Computed values

When Al2GeO5 (Pnnm, #58) is calculated with DFT-HSE06, the cell volume (32 atoms) is 361.6 Å³. When PtPdTe2 (R3m, #160) is calculated with r2SCAN+rVV10, the cell volume (hexagonal axes, Z = 3) is 273.6 Å³. We ran DFT-PBEsol on NbIr2 (Cmcm) and found that its cell volume (Z = 4) is 180.1 Å³. We ran DFT-r2SCAN on GaCr4GeN2 (P-6m2, #187) and found that its cell volume (8 atoms) is 93.76 Å³. When calcium metatantalate (P42/mnm, #136) is calculated with DFT-r2SCAN, the cell volume is 226.3 Å³ and the number of atoms in the cell is 18. When NiPt4Fe5 (Pmmm, #47) is calculated with DFT-PBEsol, the cell volume is 129.5 Å³ and the number of formula units Z is 1. We ran DFT-r2SCAN on LiCu3HfTe4 (P-43m) and found that its cell volume is 234.0 Å³ and its number of atoms in the cell is 9. We ran vdW-DF3-opt2 on silicon-I and found that its cell volume (8 atoms) is 162.0 Å³.